First-principles data

crystal; space group; method; main component V_zz of the EFG tensor at Nb [×10²¹ V/m²]; EFG asymmetry parameter η at the Nb site; size of the Nb NMR quadrupolar coupling C_Q [MHz]; highest nuclear quadrupole resonance frequency of niobium [MHz]; main component V_zz of the EFG tensor at Mo [×10²¹ V/m²]; EFG asymmetry parameter η at the Mo site
orthorhombic Ba2NbMoN5; Cmc21, #36; r²SCAN; 8.22; 0.77; 63.6; 10.1; -9.00; 0.52